With r2SCAN, we obtain for the Mg-Ni compound Mg5Ni (C2/m) a mean Mg Bader volume of 12.4 Å3 and a mean Ni Bader volume of 52.5 Å3.
Calculations on Cs2PdClF3 (Amm2) with r2SCAN yield a mean Cs Bader volume of 35.4 Å3, a mean Pd Bader volume of 20.7 Å3, a mean Cl Bader volume of 32.7 Å3 and a mean F Bader volume of 15.7 Å3.
With r2SCAN, we obtain for scandium cobalt tin silicide (Sc2Co5SnSi2) (P4/mbm) a mean Sc Bader volume of 10.4 Å3, a mean Co Bader volume of 14.7 Å3, a mean Sn Bader volume of 18.7 Å3 and a mean Si Bader volume of 12.2 Å3.
With r2SCAN, we obtain for the Cr-Mn-Zn compound CrMnZn (Imm2) a mean Cr Bader volume of 13.2 Å3, a mean Mn Bader volume of 13.9 Å3 and a mean Zn Bader volume of 15.6 Å3.
With r2SCAN, we obtain for cerium magnesium silicide (Ce2MgSi2) (P4/mbm) a mean Ce Bader volume of 23.6 Å3, a mean Mg Bader volume of 13.9 Å3 and a mean Si Bader volume of 29.5 Å3.
With r2SCAN, we obtain for the Mn-Co-Pd compound Mn2CoPd (P4/mmm) a mean Mn Bader volume of 11.2 Å3, a mean Co Bader volume of 13.3 Å3 and a mean Pd Bader volume of 17.9 Å3.
Calculations on AuInGa (P4/nmm) with r2SCAN yield a mean Au Bader volume of 25.5 Å3, a mean In Bader volume of 21.5 Å3 and a mean Ga Bader volume of 16.9 Å3.
With r²SCAN+U, we obtain for strontium neptunium plutonium oxide (Sr2NpPuO6) (P21/c) a mean Sr Bader volume of 17.1 Å3, a mean Np Bader volume of 16.4 Å3, a mean Pu Bader volume of 16.1 Å3 and a mean O Bader volume of 15.3 Å3.
Calculations on cesium indium iodide (CsIn4I5) (C2/m) with r²SCAN+rVV10 yield a mean Cs Bader volume of 40.6 Å3, a mean In Bader volume of 33.2 Å3 and a mean I Bader volume of 52.3 Å3.
With r2SCAN, we obtain for the Ca-Pd-Ag-Al compound Ca2Pd3AgAl4 (P-4m2) a mean Ca Bader volume of 14.2 Å3, a mean Pd Bader volume of 32.1 Å3, a mean Ag Bader volume of 26.0 Å3 and a mean Al Bader volume of 10.7 Å3.
With r2SCAN, we obtain for palladium antimonide (Pd4Sb) (P-1) a mean Pd Bader volume of 16.0 Å3 and a mean Sb Bader volume of 16.5 Å3.
Calculations on K2TiTeO6 (R3) with r2SCAN yield a mean K Bader volume of 18.4 Å3, a mean Ti Bader volume of 7.1 Å3, a mean Te Bader volume of 8.9 Å3 and a mean O Bader volume of 15.6 Å3.
Calculations on Sr2LaBiO6 (C2/m) with r2SCAN yield a mean Sr Bader volume of 17.9 Å3, a mean La Bader volume of 18.2 Å3, a mean Bi Bader volume of 12.5 Å3 and a mean O Bader volume of 15.7 Å3.
With r2SCAN, we obtain for the Cr-Pd-Al compound CrPdAl2 (P4/mmm) a mean Cr Bader volume of 15.5 Å3, a mean Pd Bader volume of 22.5 Å3 and a mean Al Bader volume of 9.7 Å3.
Calculations on Sr2Fe(PO4)3 (C2/c) with r²SCAN+U yield a mean Sr Bader volume of 16.5 Å3, a mean Fe Bader volume of 7.5 Å3, a mean P Bader volume of 2.9 Å3 and a mean O Bader volume of 15.2 Å3.
With r2SCAN, we obtain for the Ti-W-Re compound TiWRe (Cmcm) a mean Ti Bader volume of 9.2 Å3, a mean W Bader volume of 16.5 Å3 and a mean Re Bader volume of 20.4 Å3.